1. InSiAsO₆ [P312], temperature: 500: r2SCAN c-axis phonon thermal conductivity κ_ph at T = 500 K (Boltzmann transport equation, r²SCAN meta-GGA) 9.56 W m⁻¹ K⁻¹